{"compound": "La2Au3Sb", "space_group": "Pmm2, no. 25", "method": "r2SCAN", "ε_2^inter(3 eV)": 11, "ε_2^inter(5 eV)": 7.6}
{"compound": "SrCaRh2N2", "space_group": "P-4m2, no. 115", "method": "r2SCAN", "ε_2^inter(0.5 eV)": 37, "ε_2^inter(0.75 eV)": 25, "ε_2^inter(1 eV)": 13, "ε_2^inter(1.25 eV)": 9.0, "ε_2^inter(1.5 eV)": 6.9, "ε_2^inter(2 eV)": 4.3}
{"compound": "AgAu8Ga2", "space_group": "C2/m", "method": "r2SCAN", "ε_2^inter(3 eV)": 7.1, "ε_2^inter(5 eV)": 5.0}
{"compound": "BaRh3In2", "space_group": "P6/mmm", "method": "r2SCAN", "ε_2^inter(0.5 eV)": 21, "ε_2^inter(0.75 eV)": 47, "ε_2^inter(1 eV)": 39, "ε_2^inter(1.25 eV)": 23, "ε_2^inter(1.5 eV)": 14, "ε_2^inter(2 eV)": 13}